Computed values

ruarsite (RuAsS) (P2₁/c), at T = 300 K; DFT (r2SCAN); frequency below which phonons contribute 50% of κ_L in 100 nm grains: 122 cm^-1; frequency below which phonons contribute 90% of κ_L in 100 nm grains: 201 cm^-1
ruthenium dioxide (110)–ML molybdenum ditelluride interface; r2SCAN+rVV10 with HSE06 band edges (remark: this method failed a lab check: a barrier's change between two contacts, against spectra); Schottky barrier Φ_n: 1.061 eV; Schottky barrier Φ_p: 0.314 eV